Computed values

formula & space group & case & method & remark & result \\
\hline
BaMo2O2(P2O7)2 & P21/c & - & r2SCAN+U & - & mean Mo spin magnetic moment including the spin polarization it induces 1 μ_B \\
MgCdZn4Se4STe & P1 & - & DFT (LDA) & - & directionally averaged hole effective mass (harmonic mean) 0.272 m_0 \\
orthorhombic LiHTe & Pmc2$_{1}$, No. 26 & - & DFT-PBEsol & doubtful & effective mass of electrons 0.49 m_0 \\
Lu2CCl2 & R-3m & - & r2SCAN+SOC & - & spin splitting ΔE$_{VB}$ 0.00 meV; α (VB spin splitting) 0.00 eV Å; CB spin splitting 0.00 meV; conduction-band spin-splitting coefficient α 0.00 eV Å \\
monoclinic ThCeK$_{2}$Te$_{4}$ & P2/m, No. 10 & - & r2SCAN+rVV10 & - & density of states at the Fermi level with spin-orbit coupling 0.68 per eV per atom \\
C36 Zn$_{2}$Ta & - & - & DFT-r2SCAN & - & unscreened Drude plasma energy 2.78 eV; lowest principal unscreened plasma frequency 2.73 eV; first (lowest) plasmon energy 17.38 eV; quasi-static Q$_{LSPR}$ (−ε$_{1}$/ε$_{2}$) at 633 nm 0.10; solar absorptance α$_{s}$ (opaque) 42 %; visible transmittance T$_{vis}$ at a film thickness of 10 nm 27 % \\
La2IrPtZn & P4/nmm & - & DFT-r2SCAN & - & colour parameter L* 77; CIELAB a* (+ red, − green) 3; CIELAB yellow-blue coordinate b* 2; C* (CIELAB color) 4 \\
hexagonal InBeLa$_{3}$S$_{7}$ & P6$_{3}$, No. 173 & temp. 600 K & DFT-r2SCAN & - & lattice contribution to the thermal conductivity along a within one grain of size 100 nm 0.73 W/(m·K); κ$_{L}$ along b in a single 100 nm grain 0.73 W/(m·K); grain-interior phonon thermal conductivity parallel to c at 100 nm grain size 1.1 W/(m·K) \\
hexagonal ZnTa$_{3}$C$_{2}$ & P6$_{3}$/mmc, No. 194 & $\mathrm{Ti_{Ta}}$ (6-fold site), 1 in every 24 substituted & DFT-r2SCAN & - & substitution energy -0.90 eV \\
monoclinic AgPdS$_{2}$O$_{8}$ & C2/m, No. 12 & - & DFT-r2SCAN & - & 11 component of the elastic stiffness tensor in Voigt notation 80.6 GPa; 12 component of the elastic stiffness tensor in Voigt notation 33.5 GPa; 13 component of the elastic stiffness tensor in Voigt notation 30.1 GPa; 22 component of the elastic stiffness tensor in Voigt notation 167 GPa; 23 component of the elastic stiffness tensor in Voigt notation 56.6 GPa; 33 component of the elastic stiffness tensor in Voigt notation 83.2 GPa \\
(31-1) monoclinic MnCuO$_{2}$ surface & C2/m, No. 12 & MnCuO2-terminated, with MnCuO2 beneath, from the bulk band edges & DFT-HSE06 & - & surface EA 3.32 eV \\
monoclinic CuLiO$_{2}$ & C2/m, No. 12 & - & DFT-r2SCAN & - & shear modulus 49 GPa; Young's modulus E 125 GPa \\
tetragonal Zn$_{2}$Co$_{4}$Mn$_{2}$C & I4/mmm, No. 139 & - & DFT-r2SCAN & - & Mn 3d electron count per atom (filled states) 5.8; mean energy of the filled manganese 3d states measured from the Fermi level -2.63 eV; Co 3d electron count per atom (filled states) 7.8; mean energy of the filled cobalt 3d states measured from the Fermi level -2.35 eV; Zn 3d electron count per atom (filled states) 9.9; mean energy of the filled zinc 3d states measured from the Fermi level -7.44 eV \\
CaSc2ZrO6 & R3 & - & HSE06+BSE & - & binding energy E$_{bind}$ of the lowest momentum-direct exciton 0.909 eV; first bright exciton energy E$_{X}$ 5.251 eV; 589 nm refractive index with excitonic contributions included 2.138 \\
orthorhombic ZnSeO$_{3}$ (zinc selenite) & Pnma, No. 62 & temp. 300 K & DFT-r2SCAN & - & cubic-to-harmonic force ratio in percent at classical thermal displacements 14; percentage share of four-phonon interactions in the scattering of heat-conducting phonons 13; Wigner coherence term as a percentage of total κ$_{L}$ 22 \\
InGaAl2N4 & R-3m & at 10 GPa & PET-OMAD-S (machine-learned potential) & - & volume per atom 9.3 Å^3/atom \\
Sc4GeTe2Se & P2/m & - & DFT-r2SCAN & - & ε″ (interband, 0.5 eV) 13; ε″ (interband, 0.75 eV) 5.0; ε″ (interband, 1 eV) 7.3; ε″ (interband, 1.25 eV) 10; ε″ (interband, 1.5 eV) 10; ε″ (interband, 2 eV) 11 \\
Pd2Cu3In & P-62m & on the lattice of Au2Cu3In & DFT-r2SCAN & - & ρ$_{ph}$(300 K) in the ab plane 9.866 uOhm cm; phonon-limited resistivity along the c axis at 300 K 9.348 uOhm cm; electron-phonon mass enhancement parameter λ 0.309; electronic mean free path ℓ at 300 K 12.76 nm \\
tetragonal GaZn$_{2}$AuSr & I4mm, No. 107 & $\mathrm{v_{Zn}}$[0], pure-element reservoirs, 25-atom supercell & DFT-HSE06 & doubtful: it includes the strain energy of another functional's geometry & E$_{form}$ 0.84 eV \\
trigonal Ga$_{6}$TeSe$_{2}$S$_{3}$ & P3m1, No. 156 & - & PET-OMat-S+D3(BJ) (machine-learned potential) & - & volume per atom 23.8 Å^3/atom \\
hexagonal RuZr$_{6}$Sb$_{2}$ & P-62m, No. 189 & - & DFT-r2SCAN & - & absolute value of eQV_zz/h at the antimony nucleus 4.62 MHz; highest NQR transition frequency for Sb 1.39 MHz \\
NiGa & P6/mmm & - & DFT-r2SCAN & - & Fermi-level density of states 0.37 per eV per atom \\
orthorhombic NiCoSi$_{2}$ & Pmc2$_{1}$, No. 26 & - & r2SCAN-L & - & volume per atom 11.8 Å^3/atom \\
orthorhombic Ni$_{3}$Pd$_{2}$GeSi$_{3}$ & Amm2, No. 38 & - & LAK & doubtful & electronic density of states near the Fermi level (within about 0.2 eV) 0.327 states/eV per atom \\
tetragonal SnVO$_{4}$ & I4$_{1}$md, No. 109 & spin spiral, turn angle 90° & DFT (LDA) & - & theoretical bandgap energy 0.00 eV \\
ZnSi5As2 & P-4m2 & - & DFT-HSE06 & - & theoretical bandgap energy 0.78 eV \\
monoclinic Bi$_{2}$Na$_{3}$O$_{6}$ & P2/c, No. 13 & - & r2SCANh & - & volume per atom 14.4 Å^3/atom \\
tetragonal Ga$_{4}$V$_{2}$Mg & I4/mmm, No. 139 & - & DFT-r2SCAN & - & relative change in magnetic moment per unit volumetric strain, (dM/M)/(dV/V) 1.40; bulk modulus −V(∂P/∂V) 99.2 GPa \\
BaRhSn2Ge & I4mm & - & DFT-r2SCAN & - & bulk elastic modulus 70 GPa \\
tetragonal Pb$_{2}$SnO$_{4}$ (lead orthostannate) & P4$_{2}$/mbc, No. 135 & - & DFT-r2SCAN & - & in-plane (ab) electron effective mass 0.34 m_0; electron effective mass along c 0.36 m_0 \\
orthorhombic Bi$_{4}$O$_{4}$Se$_{3}$ & Amm2, No. 38 & - & r2SCAN+rVV10 & - & total magnetic moment per atom 0.00 Bohr magnetons per atom \\
orthorhombic Al$_{9}$Ir$_{3}$Mg$_{2}$ & Cmcm, No. 63 & - & DFT-r2SCAN & - & real part of the dielectric function at 633 nm 0.44; imaginary part of the dielectric function at 633 nm 16 \\